Simulation summary

Sc$_4$CSe$_2$S (P2/m)
functional: r2SCAN meta-GGA
wavelength (dip in reflectance): 700 nm
reflectance (dip in reflectance): 24 %